First-principles data

At the HSE06+BSE level, francium rubidium tantalum oxide (FrRb₂TaO₄) (I4̄2m, no. 121) ((001) biaxial strain, ε_∥ = +2%, ε_⊥ = 0) shows a binding energy E_bind of the lowest momentum-direct exciton of 0.771 eV and a refractive index at λ = 589 nm from the Bethe–Salpeter equation of 1.770.
As measured, unstrained Mg2TiO4 (cubic, Fd-3m) has a refractive index of 1.959 (at 589 nm). At the HSE06+BSE level, magnesium orthotitanate (P3̄m1, no. 164) (under +3% shear between [11̄00] and [0001]) shows a binding energy E_bind of the lowest momentum-direct exciton of 1.926 eV, an optical gap (lowest bright exciton) of 4.450 eV and a refractive index at λ = 589 nm from the Bethe–Salpeter equation of 1.918.